Computed values

1. orthorhombic Cd₄MgHgSe₄Te₂ (Pmm2, no. 25), (1,1) superlattice: TPSSh calculated band gap 1.05 eV